First-principles data

r2SCAN+rVV10 run on Gd4SiCl6 (Pbam), 155Gd Mössbauer spectrum finished: site-averaged isomer shift δ_IS (rel. to SmPd3 source) = 0.60 mm/s
DFT (r2SCAN) run on CsCl-type PdCu, at 600 K finished: upper cut-off frequency enclosing 50% of the integrated spectral thermal conductivity κ(ω) = 79 cm⁻¹, upper cut-off frequency enclosing 90% of the integrated spectral thermal conductivity κ(ω) = 180 cm⁻¹
DFT (r2SCAN) run on monoclinic Ba2Cu(BO3)2 (C2/m), at 300 K finished: a-axis κ_ph within one 100 nm crystallite = 1.5 W/(m·K), lattice contribution to the thermal conductivity along b within one grain of size 100 nm = 4.1 W/(m·K), c-axis lattice thermal conductivity of a single 100 nm grain = 2.1 W/(m·K)
optPBE-vdW run on monoclinic ZnGe (Cm) (remark: doubtful) finished: avg. Fermi velocity v_F = 6.340 10⁵ m/s
DFT (r2SCAN) run on GaAlP2 (I-42d) finished: conduction-band density-of-states effective mass = 0.90 mₑ, conduction band effective density of states N_c at 300 K = 2.1e+19 cm^-3, energy difference between the first and second conduction bands = 0.00 eV, valence-band hole effective mass = 0.51 mₑ, hole DOS mass m_dh = 1.7 mₑ, effective density of states in the valence band at 300 K = 5.4e+19 cm^-3
DFT (r2SCAN) run on monoclinic Mo2Cr3B4 (P21/c) finished: calculated band gap E_g = 0.00 eV
r2SCAN+rVV10 run on Cs12O3Cl5 (P-62m) finished: N_2p(E_F) of O in states/(eV·O atom) = 0.012, N_3p(E_F) of Cl in states/(eV·Cl atom) = 0.003
hybrid DFT (HSE06) run on O-Ti glass (33.3 at.% Ti, balance O), Mg on the Ti site (remark: this method missed its lab check; a learned potential made the glass) finished: std. dev. over sites, vertical level vs. VBM, -1 → -2 = 0.15 eV
r2SCAN+U run on ZnTaMo3O8 (P21) finished: ρ = 6.95 g/cm³, decomposition energy ΔE_d (compound minus competing phases) = 47 meV atom⁻¹
DFT-PBEsol run on orthorhombic SrSnO3 (Imma), +1% biaxial strain in the (100) plane finished: median optical transition energy E_med = 8.095 eV, strain energy = 2.341 meV atom⁻¹, avg. in-plane stress (+ = tension) = 3.028 GPa
r2SCAN+rVV10 with HSE06 band edges run on cadmoselite (CdSe), Cd self-interstitial (remark: further charges may be stable) finished: number of unpaired electrons per defect of charge +2 = 0.00, number of unpaired electrons per defect of charge +1 = 1, number of unpaired electrons per defect of charge 0 = 0.00
r2SCAN shifted to the HSE06 gap run on orthorhombic Rb2YF5 (Pnma) finished: direct absorption onset at α = 1 μm⁻¹ = 9.09 eV, calculated absorption onset energy minus bandgap = 0.19 eV, direct absorption onset at α = 10 μm⁻¹ = 9.98 eV, direct-transition absorption coefficient α(589 nm) = 0.00 per μm, ideal solar conversion efficiency of a 0.5 micron thick PV cell without phonon-assisted absorption = 0.0 %
DFT (r2SCAN) run on tetragonal HfPdPt (I4mm) finished: volume-specific absorption cross-section σ_abs/V of a small sphere in H₂O (400–700 nm) = 12 μm²/μm³, volume-specific absorption cross-section σ_abs/V of a small sphere in H₂O (700–1350 nm) = 6.9 μm²/μm³
r2SCAN+rVV10 run on monoclinic CsTl2BS3 (P21/m) finished: S 3p orbital occupancy per atom = 4.6, band center ε_3p − E_VBM of occupied S states = -2.12 eV
DFT (r2SCAN) run on tetragonal Sc3ZrPt12 (P4/mmm) finished: Sc 3d orbital occupancy per atom = 1.8, DOS-weighted average of E − E_F over occupied Sc 3d states = -3.12 eV, Zr 4d orbital occupancy per atom = 2.9, DOS-weighted average of E − E_F over occupied Zr 4d states = -3.71 eV, Pt 5d orbital occupancy per atom = 9.0, DOS-weighted average of E − E_F over occupied Pt 5d states = -3.43 eV
DFT-PBEsol run on orthorhombic Co5Ga (Cmmm) finished: ΔH_f = -0.06 eV atom⁻¹
DFT (r2SCAN) run on TaNbVW (Pmmm) finished: shortest Nb–V bond length = 2.78 Å, shortest Ta–W bond length = 2.78 Å
hybrid DFT (HSE06) run on zinc-blende GaAs (F-43m), complex formed by Se on the As site and Si on the As site finished: binding energy of the complex for Se_As• + Si_As′ → (Se_As–Si_As)× (positive if bound) = 0.29 eV
DFT-PBEsol run on CsGeS3 (P-1), on the lattice of CsSnS3 finished: calculated minimum direct band gap = 1.455 eV
DFT (r2SCAN) run on trigonal Sr2(CN2)F2 (P-3m1) finished: vibrational free energy at 50 K = 72 meV atom⁻¹, vibrational free energy at 100 K = 70 meV atom⁻¹, vibrational free energy at 200 K = 58 meV atom⁻¹, vibrational free energy at 298 K = 37 meV atom⁻¹, vibrational free energy at 600 K = -63 meV atom⁻¹, vibrational free energy at 1000 K = -249 meV atom⁻¹
DFT (r2SCAN) run on monoclinic La2VN3 (C2/c) finished: ⟨V_Bader⟩(La) = 19.6 Å^3, ⟨V_Bader⟩(V) = 9.3 Å^3, ⟨V_Bader⟩(N) = 14.3 Å^3
PBEsol with ACBN0's U's run on KGaSnSe4 (I222), on the r2SCAN+rVV10 structure finished: calculated band gap E_g = 2.31 eV; vs lab value: KGaSnSe4 (β, monoclinic): band gap = 1.73 eV (composition K0.996Ga1.038Sn0.963Se4)
r2SCAN+rVV10 run on C6H13CdNO9 (P21) finished: elastic modulus c11 = 46.8 GPa, elastic modulus c12 = 21.3 GPa, elastic modulus c13 = 28.3 GPa, elastic modulus c22 = 43.3 GPa, elastic modulus c23 = 20.3 GPa, elastic modulus c33 = 33.1 GPa
rev-vdW-DF2 run on monoclinic Sn(OH)I (P21/m) finished: net magnetization = 0.00 μB per atom
DFT (r2SCAN) run on tetragonal Pt15Zn4Sn (P4/mmm) finished: V_zz(Sn) = 2.83 ×10²¹ V/m², η of the EFG at Sn = 0.00
DFT (r2SCAN) run on Ag5(BF4)2F4 (P-1) (remark: the magnetic order is undecided) finished: maximum on-site magnetic moment = 0.49 μB, μ_0M_s = 0.05 T, energy of the lowest non-ferromagnetic order relative to the ferromagnetic state = -2 meV per magnetic atom
r2SCAN+U+rVV10 run on monoclinic LiMnBr3 (P21/m) finished: energy above hull (E_hull) = 38 meV atom⁻¹, ρ = 3.99 g/cm³
HSE06+BSE run on Li2MgHgF6 (R3), +1% uniaxial strain along [0001] finished: binding energy E_bind of the lowest momentum-direct exciton = 1.418 eV, energy of the first bright exciton = 3.671 eV, refractive index n at 589 nm with electron-hole interaction = 1.638
r2SCAN+DMFT at 600 K with a fixed double counting, paramagnetic, from the conductivity under 0.5 eV run on MnFeB (C2/m) finished: plasma energy ħω_p from σ_1(ω) below 0.5 eV in dynamical mean-field theory = 4.85 eV
DFT-PBEsol run on monoclinic TaW2VP4 (C2) finished: lowest optical phonon frequency at Γ (imaginary shown as negative) = 127.6 cm⁻¹, e-ph coupling constant = 0.257, mean free path of electrons at 300 K = 8.662 nm
DFT (r2SCAN) run on monoclinic Ga2Se2S (Cc) finished: elastic modulus c44 = 25.1 GPa, elastic modulus c55 = 24.0 GPa, elastic modulus c66 = 18.4 GPa, elastic modulus c15 = -2.1 GPa, elastic modulus c25 = -1.0 GPa, elastic modulus c35 = -2.3 GPa
DFT (r2SCAN) run on Pb3RuO7 (Cmmm) finished: ρλ figure of merit along the worst transport axis = 180 ×10⁻¹⁶ Ω m²